DFT results

Li$_{2}$NiGa$_{2}$ (R$\bar{3}$m)
functional: r2SCAN
conventional cell volume (hexagonal axes, 15 atoms): 194.4 Å³
volume per atom: 12.96 Å³

MgZr$_{2}$Rh$_{3}$ (P4/mmm)
functional: PBEsol
unit cell volume: 99.38 Å³
number of formula units Z: 1

Rb2WBr6 (Fm-3m)
functional: PET-OMat-S (machine-learned potential)
volume of the conventional unit cell: 1267 Å³
number of atoms in the cell: 36

Ba$_{2}$Ta$_{2}$O$_{7}$ (Imma)
functional: PBE
unit cell volume (Z = 4): 665.9 Å³

Nb$_{5}$Pd (P4/mmm)
functional: r2SCAN
volume of the conventional unit cell (Z = 1): 105.2 Å³

Cs$_{2}$TlAsBr$_{6}$ (Fm$\bar{3}$m)
functional: PET-OMAD-S (machine-learned potential)
volume of the conventional unit cell: 1461 Å³
number of atoms in the cell: 40

lanthanum vanadite (LaVO$_{3}$) (Imma)
functional: PET-OMat-S (machine-learned potential)
volume of the unit cell: 251.5 Å³
number of atoms in the cell: 20
volume per atom: 12.57 Å³

ordered Cu$_{3}$In$_{0.5}$Al$_{0.5}$ (P$\bar{6}$m2)
functional: r2SCAN
volume of the unit cell: 103.8 Å³
number of atoms in the cell: 8

Nb$_{5}$Al$_{2}$C$_{3}$ (R$\bar{3}$m)
functional: SevenNet-l3i5 (machine-learned potential)
cell volume V (hexagonal axes, Z = 3): 424.2 Å³

NiIrSi (F$\bar{4}$3m)
functional: OFR2
cell volume (Z = 4): 160.4 Å³
volume per atom: 13.37 Å³

Sr$_{3}$Ta$_{2}$O$_{8}$ (C2/c)
functional: r2SCAN
cell volume (Z = 4): 795.6 Å³

Fe$_{3}$Co$_{3}$RhAs (R$\bar{3}$m)
functional: r2SCAN
unit cell volume (hexagonal axes): 294.5 Å³
number of formula units Z: 3